Simulation summary

With PBEsol+DMFT, we obtain for C6H10Cl4N4Pd (space group P-1) a largest lasting moment of a d shell in the paramagnet of 0.000 μB and a largest instantaneous moment of a d shell of 0.810 μB.
Calculations on SnHfSr2O6 (space group P21/c) with DFT-r2SCAN yield a field gradient Vzz (Sr) of -4.32 ×10²¹ V/m², a field gradient's asymmetry (Sr) of 0.58, a quadrupole coupling size (Sr) of 31.9 MHz, a highest NQR line (Sr) of 5.16 MHz, a field gradient Vzz (Hf) of 1.95 ×10²¹ V/m² and a field gradient's asymmetry (Hf) of 0.53.
Calculations on Tl3NbSe2S2 (space group Fmm2) with r2SCAN+rVV10 yield an electron mass (along b) of 0.95 m_e, an electron mass (along c) of 1.3 m_e and an electron mass (along a) of 1.8 m_e.
Calculations on Au3Pd2Mg3 (space group Pmmm) with DFT-r2SCAN yield a mean Bader charge (Mg) of 1.60 e, a mean Bader charge (Pd) of -0.89 e and a mean Bader charge (Au) of -1.01 e.
With DFT-r2SCAN, we obtain for SrPdZrS3 (space group P21/m) an absorption of a small sphere in water (400 to 700 nm) of 7.0 μm²/μm³ and an absorption of a small sphere in water (700 to 1350 nm) of 2.4 μm²/μm³.
With DFT-HSE06, we obtain for diffusion of the O_C-V_C complex in 4H-SiC (charge state +2) (remark: this method missed its lab check) a migration barrier (within the (0 0 1) plane) of 4.23 eV.
With PBEsol+DMFT, we obtain for substitutional Rh on the Sr site in cubic perovskite FeSrO3 (space group Pm-3m) (1 in 7) a largest lasting moment of a d shell in the paramagnet of 3.984 μB and a largest instantaneous moment of a d shell of 4.114 μB.
With DFT-r2SCAN, we obtain for MgPtAu2 (space group I-4m2) a resistivity times mean free path along worst axis of 16.4 ×10⁻¹⁶ Ω m².
Calculations on Rb3Mo2Cl9 (space group P63/mmc) with r2SCAN+U+rVV10 yield an electron density of states mass of 4.3 m_e, an effective density of conduction states at 300 K of 2.2e+20 per cm³, a distance to the next conduction band of its spin of 0.00 eV, a hole mass of 4.7 m_e, a hole density of states mass of 7.5 m_e and an effective density of valence states at 300 K of 5.1e+20 per cm³.
With DFT-r2SCAN, we obtain for a (101)-oriented surface of Cu2CaSi2 (space group I4/mmm) (top layer Cu, then Si and, on the other side, top layer Ca, then Cu) a mean surface energy of 1.37 J/m² and a mean tensile surface stress averaged over directions of 0.3 N/m.
With DFT-r2SCAN, we obtain for GaIr2Ti2Li2Si (space group P-4m2) a field gradient Vzz (Li) of 0.00 ×10²¹ V/m², a field gradient Vzz (Ga) of -0.40 ×10²¹ V/m², a field gradient's asymmetry (Ga) of 0.00, a quadrupole coupling size (Ga) of 1.67 MHz, a highest NQR line (Ga) of 0.836 MHz and a field gradient Vzz (Si) of 0.18 ×10²¹ V/m².
With DFT-r2SCAN, we obtain for TiIr2Ge (space group I4/mmm) a formation energy of -0.69 eV/atom.
Calculations on Pb3Na6P4S16 (space group R3m) with DFT-r2SCAN yield a largest Pockels coefficient of 9.18 pm/V, a largest n3r of 102 pm/V and a largest n3r over the permittivity along the field of 9.39 pm/V.
Calculations on Zn substituting for Cu in Rb2NaCuF6 (space group Fm-3m) (1 in 4) with DFT-HSE06 yield a calculated widest gap near the Fermi level of 4.905 eV, a calculated gap between filled and empty levels of 1.016 eV, a net spin moment of the cell of 7 μB and a largest spin moment on one atom of 1.211 μB.
Calculations on a (11-20)-oriented surface of MnNaRb2H6 (space group P-3m1) (8.9 Å film) with TASK yield a calculated band gap of 0.00 eV.
Calculations on CuPaP2 (space group I4/mmm) with DFT-r2SCAN yield an electrons per atom (filled shells, Pa 6d) of 3.1, an electrons per atom (filled shells, Pa 5f) of 1.9, a band centre from the Fermi level (filled shells, Pa 5f) of -1.68 eV, an electrons per atom (filled shells, Cu 3d) of 9.7, a band centre from the Fermi level (filled shells, Cu 3d) of -4.17 eV and an electrons per atom (filled shells, P 3p) of 3.4.
Calculations on ZnPd12Sb3 (space group P4/mmm) with DFT-r2SCAN yield a formation energy of -0.38 eV/atom.
With DFT-r2SCAN, we obtain for BaTaBF10 (space group P2/c) an energy above hull of 0.0 meV/atom, a cohesive energy of 5.55 eV/atom, a density of 4.12 g/cm³ and a formation energy with spin-orbit coupling of -3.625 eV/atom.
Calculations on Ag4P2S7 (space group C2/c) with DFT-r2SCAN yield an electron density of states mass of 1.4 m_e, an effective density of conduction states at 300 K of 4.3e+19 per cm³, a distance to the next conduction band of 0.12 eV, a hole mass of 1.7 m_e, a hole density of states mass of 3.0 m_e and an effective density of valence states at 300 K of 1.3e+20 per cm³.
Calculations on C12H8MnN10 (space group P-1) with r2SCAN+rVV10 yield a field gradient Vzz (Mn) of -1.43 ×10²¹ V/m², a field gradient's asymmetry (Mn) of 0.88, a quadrupole coupling size (Mn) of 11.4 MHz and a highest NQR line (Mn) of 3.08 MHz.
Calculations on Cu2Pd3As (space group Cmmm) with DFT-r2SCAN yield a resistivity times mean free path along worst axis of 17.9 ×10⁻¹⁶ Ω m².
With r2SCAN+rVV10, we obtain for KMgPdCl6 (space group C2) an electron density of states mass of 14 m_e, an effective density of conduction states at 300 K of 1.3e+21 per cm³, a distance to the next conduction band of its spin of 0.13 eV, a hole mass of 11 m_e, a hole density of states mass of 7.4 m_e and an effective density of valence states at 300 K of 5e+20 per cm³.
With r2SCAN+rVV10, we obtain for C2H7N4O5PZn (space group P21/c) an elastic constant (C44) of 17.5 GPa, an elastic constant (C55) of 15.1 GPa, an elastic constant (C66) of 23.3 GPa, an elastic constant (C15) of -9.0 GPa, an elastic constant (C25) of 3.7 GPa and an elastic constant (C35) of -5.7 GPa.
With DFT-r2SCAN, we obtain for AlGaAuTi (space group Pmmm) an elastic constant (C11) of 207 GPa, an elastic constant (C12) of 103 GPa, an elastic constant (C13) of 90.3 GPa, an elastic constant (C22) of 213 GPa, an elastic constant (C23) of 105 GPa and an elastic constant (C33) of 198 GPa.